First-principles data

At the r2SCAN+rVV10 level, Tl₂InAlS₄ (space group Pmn2₁) shows a single-layer ionization energy (IE) of 5.49 eV, an electron affinity of an isolated layer of 3.12 eV, a monolayer thickness excluding van der Waals radii of 6.42 Å, a relaxation strain of the exfoliated layer of 0.2 %, a repeat distance per layer in the bulk of 9.30 Å and a shortest interlayer contact of 3.63 Å.